r²SCAN run on MoSi2-type FeAl2 [I4/mmm] finished: unit cell volume = 74.52 Å³, number of atoms in the cell = 6, volume per atom = 12.42 Å³
r²SCAN run on KMg4B3O9 [P2/c] finished: unit-cell volume = 459.0 Å³, number of atoms in the cell = 34
PET-OMat-S (machine-learned potential) run on Zn2HgCdS4 [C2] finished: unit cell volume = 370.0 Å³, number of formula units Z = 2
WC run on half-Heusler PtScSb [F-43m] finished: unit cell volume = 252.4 Å³, number of formula units Z = 4